Calculated properties

## MoSiN3H (space group R3m, no. 160)
HSE06 results
calculated band gap E_g: 2.51 eV

## antifluorite dipotassium monoxide
HSE06 results
calculated band gap E_g: 3.11 eV

## Rb2PdAuF6 (space group Fm-3m, no. 225)
r2SCAN+rVV10 results
calculated band gap E_g: 0.00 eV

## Mg4ZnCdS6 (space group C2/m, no. 12), under 15 GPa
TASK results
calculated band gap E_g: 3.29 eV

## Sc2GeC (space group P63/mmc, no. 194)
r2SCAN results
calculated band gap E_g: 0.00 eV

## Cu3N (tricopper nitride) (space group Pm-3m, no. 221)
HSE06 results
calculated band gap E_g: 0.91 eV
observed: band gap = 1.75 eV

## NbIrAgAl (space group F-43m, no. 216)
HISS results
remark: doubtful
calculated band gap E_g: 0.66 eV

## MnPd5 (space group P-62m, no. 189)
HSE06 results
remark: not the ground state
calculated band gap E_g: 0.00 eV

## Hg7InS6Cl5 (space group P-1, no. 2)
HSE06 results
calculated band gap E_g: 2.50 eV
observed: Hg7InS6Cl5 (triclinic): band gap = 2.54 eV

## Ag3Cu (space group Pmm2, no. 25)
SOGGA results
calculated band gap E_g: 0.00 eV

## IrF4 (iridium(IV) fluoride) (space group Fdd2, no. 43), under 7.5 GPa
SCAN+rVV10 results
calculated band gap E_g: 0.43 eV

## KPa3O8 (space group R-3m, no. 166)
HSE06 results
calculated band gap E_g: 4.62 eV

## TiNbO4 (space group I-4m2, no. 119), lattice parameters set to HfNbO4 values
EV93 results
calculated band gap E_g: 0.00 eV

## Ni8Pt (space group Immm, no. 71)
r2SCAN results
calculated band gap E_g: 0.00 eV

## Zn4OS3 (space group P-43m, no. 215)
HSE06 results
calculated band gap E_g: 2.29 eV

## Ca4Mg2As2BiSb (space group Cm, no. 8)
PBE0 results
calculated band gap E_g: 2.26 eV